V3Cr3Mn2 (Pmmm) by r²SCAN (remark: metallic, and in good metals electrons carry most of the heat) → K/μ 1.17, longitudinal acoustic velocity 5.72 km s⁻¹, transverse elastic wave velocity vt 3.62 km s⁻¹, average speed of sound 3.98 km s⁻¹, ΘD 504 K, amorphous limit of the lattice thermal conductivity 1.3 W m-1 K-1
YPd₂Ag (P4/mmm, #123) by r²SCAN (remark: metallic, and in good metals electrons carry most of the heat) → K/μ 4.01, longitudinal acoustic velocity 4.07 km s⁻¹, transverse elastic wave velocity vt 1.76 km s⁻¹, average speed of sound 1.99 km s⁻¹, ΘD 227 K, amorphous limit of the lattice thermal conductivity 0.62 W m-1 K-1